Calculated properties

compound  space group  system  measured  method  remark  result
rhombohedral Mo3V4  R-3m, rhombohedral  -  -  r2SCAN  -  energy above hull 2 meV/atom; cohesive energy 5.20 eV/atom; states at Fermi level 0.82 per eV per atom; unenhanced Sommerfeld coefficient 13.58 mJ/(mol K²); density 8.24 g/cm³
monoclinic MnTe6V2  C2/m, monoclinic  -  -  r2SCAN+rVV10  -  energy above hull 53 meV/atom; cohesive energy 3.60 eV/atom; states at Fermi level 0.46 per eV per atom; unenhanced Sommerfeld coefficient 9.81 mJ/(mol K²); density 6.51 g/cm³; formation energy with spin-orbit coupling -0.448 eV/atom
BaNi2Sn2  C2/m  -  -  r2SCAN  -  energy above hull 30 meV/atom; cohesive energy 3.99 eV/atom; states at Fermi level 0.52 per eV per atom; unenhanced Sommerfeld coefficient 6.20 mJ/(mol K²); density 7.01 g/cm³; formation energy with spin-orbit coupling -0.417 eV/atom
L10 RhV  -  -  -  PBEsol+DMFT  -  electronic heat capacity coefficient γ 7.000 mJ/(mol K²)
orthorhombic CNSTl  Pbcm, orthorhombic  -  standard entropy 163 J/(mol K) (298 K)  r2SCAN  -  vibrational entropy (50 K) 39.6 J/(mol K); vibrational entropy (100 K) 76.4 J/(mol K); vibrational entropy (200 K) 122.0 J/(mol K); vibrational entropy (298 K) 152.4 J/(mol K); vibrational entropy (600 K) 211.2 J/(mol K); vibrational entropy (1000 K) 258.0 J/(mol K)
monoclinic AuCa6Pd3  P21/m, monoclinic  -  -  r2SCAN  -  energy above hull 78 meV/atom; cohesive energy 3.40 eV/atom; states at Fermi level 0.53 per eV per atom; unenhanced Sommerfeld coefficient 12.4 mJ/(mol K²); density 4.57 g/cm³; formation energy with spin-orbit coupling -0.574 eV/atom
cubic Al12W  Im-3, cubic  -  -  r2SCAN  -  isochoric heat capacity (50 K) 36 J/(mol K); isochoric heat capacity (100 K) 143 J/(mol K); isochoric heat capacity (200 K) 255 J/(mol K); isochoric heat capacity (298 K) 290 J/(mol K); isochoric heat capacity (600 K) 315 J/(mol K); isochoric heat capacity (1000 K) 321 J/(mol K)
tetragonal Co2P2Zr  I4/mmm, tetragonal  -  -  PBEsol+DMFT  -  electronic heat capacity coefficient γ 18.300 mJ/(mol K²)
orthorhombic AlFeZr  Amm2, orthorhombic  -  -  r2SCAN, harmonic, at constant volume  -  harmonic heat capacity at 298 K by r2SCAN 68.1 J/(mol K)
tetragonal Bi2HgSn  P4/mmm, tetragonal  -  -  r2SCAN+rVV10  -  energy above hull 180 meV/atom; cohesive energy 2.15 eV/atom; states at Fermi level 0.59 per eV per atom; unenhanced Sommerfeld coefficient 5.56 mJ/(mol K²); density 10.87 g/cm³; formation energy with spin-orbit coupling 0.167 eV/atom
monoclinic CoO6P2  C2/c, monoclinic  -  -  r2SCAN+U  -  isochoric heat capacity (50 K) 20.7 J/(mol K); isochoric heat capacity (100 K) 56.7 J/(mol K); isochoric heat capacity (200 K) 109.8 J/(mol K); isochoric heat capacity (298 K) 142.2 J/(mol K); isochoric heat capacity (600 K) 190.8 J/(mol K); isochoric heat capacity (1000 K) 209.7 J/(mol K)
monoclinic La2OSe2  P21/c, monoclinic  -  -  r2SCAN  -  isochoric heat capacity (50 K) 43.0 J/(mol K); isochoric heat capacity (100 K) 82.5 J/(mol K); isochoric heat capacity (200 K) 109.0 J/(mol K); isochoric heat capacity (298 K) 117.0 J/(mol K); isochoric heat capacity (600 K) 122.5 J/(mol K); isochoric heat capacity (1000 K) 124.0 J/(mol K)
Ba2CeYO6  P21/c  -  -  r2SCAN  -  energy above hull 83 meV/atom; cohesive energy 6.12 eV/atom; states at Fermi level 0.52 per eV per atom; unenhanced Sommerfeld coefficient 12.3 mJ/(mol K²); density 5.92 g/cm³
a-Ge0.27Te0.36Se0.27S0.1  -  -  -  r2SCAN+rVV10  a learned potential made the glass  vibrational entropy at 300 K 5.09 k_B per atom; zero-point energy 26.3 meV/atom
Nb2CP  P63/mmc  -  density 7.09 g/cm³ (theoretical density from lattice parameters)  r2SCAN  -  energy above hull 11 meV/atom; cohesive energy 6.85 eV/atom; states at Fermi level 0.33 per eV per atom; unenhanced Sommerfeld coefficient 3.08 mJ/(mol K²); density 6.96 g/cm³
monoclinic CrMn4Te8  C2/m, monoclinic  -  -  r2SCAN+rVV10  -  energy above hull 10 meV/atom; cohesive energy 3.34 eV/atom; states at Fermi level 0.34 per eV per atom; unenhanced Sommerfeld coefficient 10.5 mJ/(mol K²); density 6.44 g/cm³; formation energy with spin-orbit coupling -0.446 eV/atom
hexagonal MgMoN2  P63/mmc, hexagonal  at 3 GPa  -  r2SCAN  -  lowest optical phonon at the zone centre (negative if imaginary) 127.6 cm⁻¹; mean linear thermal expansion coefficient at 300 K 5.059 10⁻⁶/K; thermal expansion coefficient across the c axis at 300 K 4.846 10⁻⁶/K; thermal expansion coefficient along the c axis at 300 K 5.484 10⁻⁶/K; mean Grüneisen parameter at 300 K 1.463; heat capacity at constant pressure at 300 K 66.96 J/(mol K)
orthorhombic CuLa2Ni3  Fmmm, orthorhombic  -  -  r2SCAN  -  energy above hull 21 meV/atom; cohesive energy 4.52 eV/atom; states at Fermi level 0.51 per eV per atom; unenhanced Sommerfeld coefficient 7.20 mJ/(mol K²); density 7.35 g/cm³
AlB2-type B2Cr  -  -  heat capacity 12.809 cal/(mol K) (298 K)  r2SCAN, quasi-harmonic to first order, at constant pressure, with the electrons' part, if any  -  heat capacity at constant pressure at 300 K by r2SCAN 48.0 J/(mol K)
monoclinic RhSbSr  P21/c, monoclinic  -  -  r2SCAN+rVV10  -  energy above hull 4 meV/atom; cohesive energy 4.38 eV/atom; states at Fermi level 0.25 per eV per atom; unenhanced Sommerfeld coefficient 1.77 mJ/(mol K²); density 6.75 g/cm³; formation energy with spin-orbit coupling -0.856 eV/atom
yellow-phase CsI3Sn  Pnma, orthorhombic  -  -  r2SCAN+rVV10  -  isochoric heat capacity (50 K) 94.0 J/(mol K); isochoric heat capacity (100 K) 115.0 J/(mol K); isochoric heat capacity (200 K) 122.0 J/(mol K); isochoric heat capacity (298 K) 123.5 J/(mol K); isochoric heat capacity (600 K) 124.5 J/(mol K); isochoric heat capacity (1000 K) 124.5 J/(mol K)
Ca3Co2O6  R-3c  -  -  r2SCAN, harmonic, at constant volume  -  harmonic heat capacity at 298 K by r2SCAN 218 J/(mol K)
LaNi2AsN  Cmcm  -  -  r2SCAN  -  isochoric heat capacity (50 K) 26.5 J/(mol K); isochoric heat capacity (100 K) 69.0 J/(mol K); isochoric heat capacity (200 K) 102.5 J/(mol K); isochoric heat capacity (298 K) 113.5 J/(mol K); isochoric heat capacity (600 K) 121.5 J/(mol K); isochoric heat capacity (1000 K) 123.5 J/(mol K)
tetragonal NiPd2Sn  P4/mmm, tetragonal  -  -  PET-OMAD-S (machine-learned potential)  -  mean linear thermal expansion coefficient at 300 K 13.20 10⁻⁶/K; mean Grüneisen parameter at 300 K 2.459; heat capacity at constant pressure at 300 K 98.48 J/(mol K); entropy at 298.15 K 145.56 J/(mol K)